DFT results

diffusion Monte Carlo on cohesion (with LDA's fixed nodes) predicts that cubic Ca4Al6O12(SO4) has a cohesive energy E_coh from diffusion quantum Monte Carlo of 5.89 eV/atom.
r²SCAN with HSE06 band edges predicts that a Li atom occupying a Zn lattice site (LiZn) in ordered ZnGe0.5Si0.5P2 (space group I-4) (Wyckoff position 2c at (0, 0.5, 0.25), growth conditions giving the defect its lowest formation energy) has a formation energy with the Fermi level at midgap of 0.42 eV.
the study of a defect (r²SCAN, against HSE06's band edges) predicts that a B atom occupying a Si lattice site (BSi) in SrGeSi5N8 (space group Cm) has a dopant formation energy at mid-gap of 0.48 eV.
r²SCAN+rVV10 predicts that Cr2Se3S (space group P3m1) has a K/G of 1.86, a P-wave velocity V_P of 3.54 km s⁻¹, a transverse speed of sound of 1.98 km s⁻¹, an average sound speed v_avg of 2.21 km s⁻¹, a Debye temperature θ_D of 244 K and a κ_L,min of 0.58 W/(m K).
r²SCAN+U predicts that SmCrTeO6 (space group P-31c) (calculated at 600 K) has an a-axis lattice thermal conductivity of a single 100 nm grain of 4.0 W/(m K), a κ_L ∥ b (within one 100 nm grain) of 4.0 W/(m K) and an intragranular κ_lat along the c axis (grain size 100 nm) of 3.1 W/(m K).
DFT (r2SCAN) gives BaPdPtSn2 (space group P4/nmm) a width of the hyperbolic region of 0.00 eV and a mean interband ε″ (800–2500 nm) of 39.
r²SCAN+rVV10 gives Sb2O5 (space group C2/c) a formation energy per atom of -1.49 eV/atom. Experimentally, it has a formation enthalpy of -232 kcal/mol (298 K).
WC gives Sr2Au (space group Fm-3m) a near-Fermi-level density of states (DOS, window half-width ≈ 0.4 eV) of 0.945 states/eV per atom.
r²SCAN+U predicts that Mn2TeO6 (space group Pbcm) has an energy above hull (E_hull) of 0.0 meV atom⁻¹, a volumetric mass density of 5.69 g/cm^3 and a formation energy with SOC of -1.656 eV/atom. In the lab, Mn2TeO6 (trirutile, P42/mnm) shows a density of 5.69 g/cm³ (powder, 293 K, pycnometry).
Boltzmann equation in PET-OMat, on a structure that the potential relaxed and DFT didn't predicts that Cu6HfO8 (space group Fm-3m) (temperature: 300, grain: 50) has a κ_C/(κ_P + κ_C) at room temperature (phonon BTE, ML potential) of 3.61 %, a fractional four-phonon scattering rate Γ_4/Γ_tot of heat-carrying phonons at room temperature from the Boltzmann transport equation (BTE) using an ML interatomic potential of 5.9 %, a phonon mean free path at which the normalized cumulative κ_L reaches 0.5 (BTE with an MLFF, T = 300 K) of 61.2 nm, a lattice thermal conductivity κ_a at room temperature (Boltzmann transport, ML potential) of 8.40 W/(m K), a BTE-calculated LTC along the b axis at room temperature using a machine-learning force field (MLFF) of 8.40 W/(m K) and a c-axis phonon thermal conductivity κ_ph at room temperature (Boltzmann transport equation, MLFF) of 8.40 W/(m K).
PET-OMAD-S (machine-learned potential) gives ordered GaP0.25As0.75 (space group P-4m2) an incompressibility of 67 GPa.
r²SCAN+rVV10 predicts that the (10-1) surface of SnTe3 (space group P21/m) has a surface energy γ of 0.27 J/m^2.
r²SCAN+U predicts that CaLaFeTiO6 (space group Pc) (calculated at 600 K) has a κ_L,a of 2.4 W/(m K), a phonon thermal conductivity along b of 2.1 W/(m K) and a lattice thermal conductivity κ_l in the c direction of 2.3 W/(m K).
r²SCAN+rVV10 predicts that C8H20S2Si2 (space group P-1) has an elastic stiffness C24 of -4.3 GPa, an elastic stiffness C25 of -0.5 GPa, an elastic stiffness C26 of 0.9 GPa, an elastic stiffness C34 of 1.5 GPa, an elastic stiffness C35 of 0.5 GPa and an elastic stiffness C36 of 0.0 GPa.
r²SCAN+rVV10 gives Ni2SbTe2 (space group P63/mmc) an unscreened Drude ħω_p of 3.65 eV, a lowest unscreened intraband plasma energy over electric-field directions of 2.62 eV, a lowest plasmon energy of 18.20 eV, a plasmonic quality factor −ε_1/ε_2 at 633 nm of 0.07, a solar absorptance α_s (opaque) of 41 % and a visible light transmittance of a 10 nm film of 21 %.
r²SCAN with HSE06 band edges gives antisite Si on the Be sublattice (SiBe) in chalcopyrite BeSiAs2 (space group I-42d) (remark: further charges may be stable) an unpaired-spin count for q = +2 of 0.00, an unpaired-spin count for q = +1 of 1 and an unpaired-spin count for q = 0 of 0.00.